Calculated properties

[MN12-L] zinc-blende cobalt mononitride: density of electronic states g(E) within roughly 0.2 eV on either side of the Fermi level = 0.771 states/eV per atom, average Fermi velocity = 4.553 10⁵ m/s
[DFT-LDA] YAl2 (yttrium dialuminide) in P6/mmm, No. 191: density of electronic states g(E) within roughly 0.2 eV on either side of the Fermi level = 0.404 states/eV per atom, average Fermi velocity = 5.752 10⁵ m/s
[rMS-RPBEl] Si7C in P-4m2, No. 115, pressure: 10 GPa: density of electronic states g(E) within roughly 0.2 eV on either side of the Fermi level = 0.046 states/eV per atom
[GGA-PBEsol] ZnLa2Si in Amm2, No. 38, at the lattice parameters of La2AlSi: density of electronic states g(E) within roughly 0.2 eV on either side of the Fermi level = 0.899 states/eV per atom, average Fermi velocity = 2.312 10⁵ m/s, orientationally averaged unscreened plasma frequency = 2.265 eV, direction-averaged resistivity scaling figure of merit (ρ0λ) = 31.69 10⁻¹⁶ Ω m²
[HLE17] Al3PtNi2 in P3m1, No. 156, biaxially strained by -0.5% in the (10-10) plane: density of electronic states g(E) within roughly 0.2 eV on either side of the Fermi level = 0.430 states/eV per atom
[PBEsol+SOC] GaPtBa in P4/nmm, No. 129: density of electronic states g(E) within roughly 0.2 eV on either side of the Fermi level = 0.713 states/eV per atom
[r²SCAN+rVV10] AgCSe3 in R-3c, No. 167: density of electronic states g(E) within roughly 0.2 eV on either side of the Fermi level = 0.402 states/eV per atom
[DFT-LDA] TaCs2Cl6 in P-3m1, No. 164, at the lattice parameters of Cs2TaBr6: density of electronic states g(E) within roughly 0.2 eV on either side of the Fermi level = 1.129 states/eV per atom
[v2-sregTM] B2 TcV, (110)-oriented surface, d_slab = 10.6 Å: density of electronic states g(E) within roughly 0.2 eV on either side of the Fermi level = 0.710 states/eV per atom
[PBEsol+SOC] Ir3Co in P-6m2, (11-20) surface, 4.0 Å film (remark: doubtful): density of electronic states g(E) within roughly 0.2 eV on either side of the Fermi level = 1.828 states/eV per atom, largest on-site spin moment = 1.773 μB, magnitude of the largest atomic orbital magnetic moment = 0.061 μB
[HISS] Hf2NS in P6_3/mmc, No. 194: density of electronic states g(E) within roughly 0.2 eV on either side of the Fermi level = 0.341 states/eV per atom
[DFT-LDA] MoAlZrN3 in I4mm, No. 107, (110)-oriented surface, d_slab = 6.5 Å (remark: doubtful): density of electronic states g(E) within roughly 0.2 eV on either side of the Fermi level = 0.430 states/eV per atom
[GGA-PBEsol] Pt2YBa in P4/mmm, No. 123, at the lattice parameters of CaYPt2: density of electronic states g(E) within roughly 0.2 eV on either side of the Fermi level = 0.378 states/eV per atom, average Fermi velocity = 6.621 10⁵ m/s, orientationally averaged unscreened plasma frequency = 5.249 eV, in-plane Drude plasma frequency = 5.723 eV, bare c-axis plasma frequency ωp,c = 4.141 eV, direction-averaged resistivity scaling figure of merit (ρ0λ) = 14.05 10⁻¹⁶ Ω m²
[r²SCAN+SOC] Ge3Si6C in R3m, No. 160: density of electronic states g(E) within roughly 0.2 eV on either side of the Fermi level = 0.046 states/eV per atom
[r²SCAN+SOC] Co2MnMg in P4/mmm, No. 123, biaxially strained by -1.5% in the (001) plane: density of electronic states g(E) within roughly 0.2 eV on either side of the Fermi level = 0.795 states/eV per atom, largest on-site spin moment = 2.589 μB, magnitude of the largest atomic orbital magnetic moment = 0.019 μB
[revTPSS] Hf2NbSe2Te4 in P3m1, +3% biaxial strain in the (0001) plane: density of electronic states g(E) within roughly 0.2 eV on either side of the Fermi level = 0.424 states/eV per atom
[MVS] FeCr3 in Cmcm, No. 63, (001) biaxial strain, ε∥ = -2.4%, ε⊥ = 0 (remark: doubtful: the cells may be in different spin or electronic states, so their differences needn't come from the stated change): density of electronic states g(E) within roughly 0.2 eV on either side of the Fermi level = 0.864 states/eV per atom
[optPBE-vdW] Zn4NiCa in P-6m2, No. 187, at the lattice parameters of CaNiCu4: density of electronic states g(E) within roughly 0.2 eV on either side of the Fermi level = 0.492 states/eV per atom
[v2-sregTM] In2Hf2C in R-3m, No. 166: density of electronic states g(E) within roughly 0.2 eV on either side of the Fermi level = 0.362 states/eV per atom
[TPSS] TiHf3CN3 in P3m1, No. 156: density of electronic states g(E) within roughly 0.2 eV on either side of the Fermi level = 0.274 states/eV per atom
[DFT-LDA] KGeO in I4/mmm, No. 139, at the lattice parameters of RbGeO: density of electronic states g(E) within roughly 0.2 eV on either side of the Fermi level = 0.294 states/eV per atom
[MGGAC] MnAu2F6 in C2/m, No. 12: density of electronic states g(E) within roughly 0.2 eV on either side of the Fermi level = 0.170 states/eV per atom, near-EF spin polarization = 99.85 %, largest on-site spin moment = 3.245 μB
[r²SCAN-L] AlB in R-3m, No. 166: density of electronic states g(E) within roughly 0.2 eV on either side of the Fermi level = 0.193 states/eV per atom, average Fermi velocity = 12.95 10⁵ m/s, orientationally averaged unscreened plasma frequency = 9.567 eV, in-plane Drude plasma frequency = 9.785 eV, bare c-axis plasma frequency ωp,c = 9.116 eV, direction-averaged resistivity scaling figure of merit (ρ0λ) = 7.630 10⁻¹⁶ Ω m²
[GGA-PBEsol] ordered Sr0.5Ca0.5Ag in P4/mmm, No. 123, (110)-oriented surface, d_slab = 5.3 Å: density of electronic states g(E) within roughly 0.2 eV on either side of the Fermi level = 0.822 states/eV per atom
[GGA-PBEsol] SnNiNb in F-43m, No. 216: density of electronic states g(E) within roughly 0.2 eV on either side of the Fermi level = 1.242 states/eV per atom, average Fermi velocity = 2.291 10⁵ m/s, Hill shear modulus = 69.79 GPa, Hill-averaged Young's modulus = 182.6 GPa, elastic stiffness constant C11 = 262.9 GPa, elastic stiffness constant C12 = 106.6 GPa
[WC] AlTi3C in Pm-3m, No. 221, +2.25% strain along [110], no Poisson relaxation: density of electronic states g(E) within roughly 0.2 eV on either side of the Fermi level = 0.637 states/eV per atom
[GGA-PBEsol] ordered Si0.5Ge0.125Sn0.375 in P2, No. 3, ε_[001] = -1.2%, uniaxial: density of electronic states g(E) within roughly 0.2 eV on either side of the Fermi level = 0.042 states/eV per atom, elastic strain energy = 0.838 meV per atom, axial stress under uniaxial loading (tensile positive) = -0.866 GPa
[HSE] ordered In1.5Al0.5NAs in Pm, No. 6, at the lattice parameters of Ga3AlN2As2: density of electronic states g(E) within roughly 0.2 eV on either side of the Fermi level = 0.085 states/eV per atom
[GGA-PBEsol] AgCuAl4 in C2/m: density of electronic states g(E) within roughly 0.2 eV on either side of the Fermi level = 0.345 states/eV per atom
[TM] ordered InP0.8As0.2 in R-3m, No. 166 (remark: doubtful): density of electronic states g(E) within roughly 0.2 eV on either side of the Fermi level = 0.460 states/eV per atom
[HSE] GaPt2SrGe in P4/nmm, No. 129, (100)-oriented surface, d_slab = 6.5 Å (remark: doubtful): density of electronic states g(E) within roughly 0.2 eV on either side of the Fermi level = 0.292 states/eV per atom
[HSE] In2CuAg in Amm2, No. 38 (remark: doubtful: the k-mesh, or the interpolation on it, may be too coarse): density of electronic states g(E) within roughly 0.2 eV on either side of the Fermi level = 0.293 states/eV per atom, average Fermi velocity = 11.62 10⁵ m/s